First-principles data

DFT-HSE06 predicts that Ba2Ta3WO12 (R-3m) has a computed minimum direct band gap of 1.77 eV.
DFT-r2SCAN predicts that Sc2NiCu (P4/mmm) has a D(E$_F$) of 0.73 per eV per atom.